Computed values

intermetallic NiIn₂ [R-3m]
functional: DFT-r2SCAN
volume of the conventional unit cell (hexagonal axes, Z = 6): 345.6 Å³
volume per atom: 19.20 Å³

intermetallic TiPdAg₂ [P4mm]
functional: DFT-r2SCAN
volume of the conventional unit cell (Z = 1): 66.04 Å³
volume per atom: 16.51 Å³

intermetallic TiMo₃Sn₂ [P3m1]
functional: DFT-r2SCAN
volume of the conventional unit cell (78 atoms): 1667 Å³
volume per atom: 21.37 Å³

Ta4MoW3N4 [I4mm]
functional: DFT-PBEsol
volume of the conventional unit cell: 294.2 Å³
number of formula units Z: 2

C₂H₅F₆N₂As [P2₁/c]
functional: PET-MAD-S 1.6+D3(BJ) (machine-learned potential)
volume of the conventional unit cell (64 atoms): 654.4 Å³

HfMnPdRh [F-43m]
functional: PET-OMat-S (machine-learned potential)
volume of the conventional unit cell: 259.9 Å³
number of formula units Z: 4

fcc elemental tin
functional: GFN1-xTB (tight binding)
volume of the conventional unit cell (4 atoms): 80.34 Å³

cesium hexaiodostannate(IV) [Fm-3m]
functional: PET-OMat-S (machine-learned potential)
volume of the conventional unit cell (Z = 4): 1754 Å³
volume per atom: 48.71 Å³

SnSi₄C₃Ge₂ [Cm]
functional: HSE12
volume of the conventional unit cell (20 atoms): 297.1 Å³

Sr₂AlIrAsO₃ [P4/nmm]
functional: DFT-r2SCAN
volume of the conventional unit cell (Z = 2): 240.5 Å³

BeSiP₂ [P-4m2]
functional: DFT-r2SCAN
volume of the conventional unit cell (Z = 1): 66.56 Å³

cobalt aluminum germanide (Co₄Al₃Ge) [P4/mmm]
functional: DFT-PBEsol
volume of the conventional unit cell (8 atoms): 91.08 Å³
volume per atom: 11.39 Å³

InGaTeSe [P2/m]
functional: PET-MAD-S 1.6 (machine-learned potential)
volume of the conventional unit cell (12 atoms): 306.8 Å³
volume per atom: 25.57 Å³

Li₃Y₂As₂P [P-3m1]
functional: r²SCAN+rVV10
volume of the conventional unit cell (8 atoms): 151.5 Å³

ordered BaSi₀.₅Ge₀.₅N₂ [I-4]
functional: LAK
volume of the conventional unit cell (16 atoms): 248.3 Å³

erbium borate [C2/c]
functional: r²SCAN+rVV10
volume of the conventional unit cell (Z = 12): 631.2 Å³

double perovskite barium zinc tungstate
functional: r²SCAN+rVV10
volume of the conventional unit cell: 531.9 Å³
number of formula units Z: 4

Au₄NF [I-4m2]
functional: DFT-PBEsol
volume of the conventional unit cell (12 atoms): 197.5 Å³
volume per atom: 16.46 Å³

bismuth titanium oxide (Bi₂TiO₅) [P4mm]
functional: optB86b-vdW
volume of the conventional unit cell (Z = 1): 125.7 Å³

tantalum iron silicide (TaFeSi) [Pnma]
functional: DFT-PBEsol
volume of the conventional unit cell (12 atoms): 156.5 Å³

intermetallic Y₃PdCu₃ [Imm2]
functional: DFT-r2SCAN
volume of the conventional unit cell: 290.4 Å³
number of atoms in the cell: 14

Hg₂SiSeS₃ [P1]
functional: DFT-HSE06
volume of the conventional unit cell: 170.7 Å³
number of formula units Z: 1

tetragonal tungsten monoboride
functional: RPBE
volume of the conventional unit cell (Z = 8): 169.8 Å³
volume per atom: 10.61 Å³

Lu3ScH4O4Se4 [Cm]
functional: MACE-MPA-0+D3(BJ) (machine-learned potential)
volume of the conventional unit cell: 478.9 Å³
number of atoms in the cell: 32